| Crystal | Symmetry | Case | Functional | Wavenumber below which modes carry 50% of the heat in a polycrystal with 100 nm grains [cm-1] | Wavenumber below which modes carry 90% of the heat in a polycrystal with 100 nm grains [cm-1] |
|---|---|---|---|---|---|
| LiCo5S8 | F-43m, no. 216 | at 600 K | r2SCAN | 76 | 160 |
| FrCmCl4 | P-1, no. 2 | at 300 K | r2SCAN+rVV10 | 22 | 83 |
| CaLa2Te4 | I-42d, no. 122 | at 600 K | r2SCAN+rVV10 | 40 | 110 |
| MoO3 | Pc, no. 7 | at 600 K | r2SCAN | 92 | 381 |
| Zn2GaO2N | Cmc21, no. 36 | at 600 K | r2SCAN | 91 | 189 |
| K2LiInBi2 | Ibam, no. 72 | at 300 K | r2SCAN+rVV10 | 31 | 98 |
| GaS | R3m, no. 160 | at 300 K | r2SCAN+rVV10 | 88 | 145 |
| KP4N7 | Pnma, no. 62 | at 600 K | r2SCAN | 171 | 492 |